| Formula | Symmetry | Theory | Remark | Result |
|---|---|---|---|---|
| EuCdSi | P6_3mc | DFT (r2SCAN) | - | shear modulus 34.2 GPa; elastic modulus (E) 84 GPa |
| UBe16C9 | R-3m | DFT (r2SCAN) | the magnetic order is undecided | maximum magnetic moment on an individual atom 0.94 μ_B; magnetization 0.00 T; magnitude of the spin polarization at the Fermi level 0.0 %; lowest energy among non-FM spin configurations, referenced to FM -23 meV per magnetic atom |